[r²SCAN+rVV10 shifted to the HSE06 gap] Se4 Te1 Ti1 in C2/m: refractive index in the long-wavelength limit = 4.62, high-frequency relative permittivity = 21.3, index of refraction at 589 nm = 2.83, long-wavelength Δn = 2.026, double refraction for 589 nm light = 2.029, threshold energy for direct absorption of 1 per micrometer = 0.72 eV